First-principles data

Calculations on RbHgScF₆ (P312, #149) with SevenNet-0 (machine-learned potential) (remark: without LO-TO splitting) yield a highest zone-center phonon frequency of 440 cm⁻¹.